Compound & Space group & Functional & Result \\
\hline
scandium ruthenium gallium germanide Sc3Ru3GaGe2 & P-62m, #189 & r2SCAN meta-GGA & magnitude of the Ru quadrupole coupling constant 72.8 MHz; highest ν_NQR(Ru) 21.8 MHz; Ga-site Vzz -0.16 ×10²¹ V/m²; (Vxx − Vyy)/Vzz at the Ga site 0.00; magnitude of the Ga quadrupole coupling constant 0.669 MHz; highest ν_NQR(Ga) 0.335 MHz \\
Li2HgGeSe4 & I-42m & r2SCAN+rVV10 & magnitude of the Ge quadrupole coupling constant 5.48 MHz; highest ν_NQR(Ge) 0.914 MHz; Se-site Vzz 32.0 ×10²¹ V/m²; (Vxx − Vyy)/Vzz at the Se site 0.93 \\
Cs-Rb-Mg-Sn compound CsRb3Mg2Sn2 & Pm, #6 & r2SCAN meta-GGA & magnitude of the Mg quadrupole coupling constant 19.4 MHz; highest ν_NQR(Mg) 5.82 MHz \\
Ni-Pd-Ga-Al compound NiPdGaAl & P4mm, #99 & r2SCAN meta-GGA & magnitude of the Pd quadrupole coupling constant 13.9 MHz; highest ν_NQR(Pd) 4.17 MHz; Ga-site Vzz -1.05 ×10²¹ V/m²; (Vxx − Vyy)/Vzz at the Ga site 0.00; magnitude of the Ga quadrupole coupling constant 4.36 MHz; highest ν_NQR(Ga) 2.18 MHz \\
rubidium bismuth zinc telluride RbBiZnTe3 & P21/m, #11 & r2SCAN+rVV10 & magnitude of the Bi quadrupole coupling constant 64.3 MHz; highest ν_NQR(Bi) 10.5 MHz; Zn-site Vzz -1.60 ×10²¹ V/m²; (Vxx − Vyy)/Vzz at the Zn site 0.19; magnitude of the Zn quadrupole coupling constant 4.72 MHz; highest ν_NQR(Zn) 1.41 MHz \\
Sc-Cu-Bi compound Sc2Cu2Bi & P4/mbm, #127 & r2SCAN meta-GGA & magnitude of the Cu quadrupole coupling constant 19.3 MHz; highest ν_NQR(Cu) 9.66 MHz; Bi-site Vzz -30.5 ×10²¹ V/m²; (Vxx − Vyy)/Vzz at the Bi site 0.00; magnitude of the Bi quadrupole coupling constant 311 MHz; highest ν_NQR(Bi) 51.9 MHz \\
La-Zn-Al compound La8Zn2Al & C2/m, #12 & r2SCAN meta-GGA & magnitude of the Al quadrupole coupling constant 1.92 MHz; highest ν_NQR(Al) 0.575 MHz \\
Y-Ag-Zn compound YAg2Zn2 & C2/m, #12 & r2SCAN meta-GGA & magnitude of the Zn quadrupole coupling constant 7.89 MHz; highest ν_NQR(Zn) 2.37 MHz \\
La-Pd-Au-Al compound LaPdAuAl2 & P4/nmm, #129 & r2SCAN meta-GGA & magnitude of the Pd quadrupole coupling constant 73.6 MHz; highest ν_NQR(Pd) 22.1 MHz \\
Pd2Au3In2 & C2/m & r2SCAN meta-GGA & magnitude of the In quadrupole coupling constant 75.9 MHz; highest ν_NQR(In) 11.9 MHz \\
C12H12N4NiO4 & Fddd, #70 & r2SCAN+rVV10 & magnitude of the O quadrupole coupling constant 6.52 MHz; highest ν_NQR(O) 1.81 MHz \\
KCu(SO4)2 & P-1 & r2SCAN meta-GGA & magnitude of the Cu quadrupole coupling constant 89.8 MHz; highest ν_NQR(Cu) 44.9 MHz; S-site Vzz -3.93 ×10²¹ V/m²; (Vxx − Vyy)/Vzz at the S site 0.80; magnitude of the S quadrupole coupling constant 6.60 MHz; highest ν_NQR(S) 3.63 MHz \\
La-Ag-Al compound LaAg10Al2 & Fmmm, #69 & r2SCAN meta-GGA & magnitude of the Al quadrupole coupling constant 2.28 MHz; highest ν_NQR(Al) 0.607 MHz \\
BrClCr2Se2 & Pmm2, #25 & r2SCAN+rVV10 & magnitude of the Cl quadrupole coupling constant 19.2 MHz; highest ν_NQR(Cl) 9.97 MHz \\
C10H10N2NiS8 & P21/c, #14 & r2SCAN+rVV10 & magnitude of the Ni quadrupole coupling constant 46.9 MHz; highest ν_NQR(Ni) 24.6 MHz \\
NiCoFeO4 & Imma & r2SCAN+U & magnitude of the Co quadrupole coupling constant 29.8 MHz; highest ν_NQR(Co) 6.39 MHz; Fe-site Vzz 0.89 ×10²¹ V/m²; (Vxx − Vyy)/Vzz at the Fe site 0.55 \\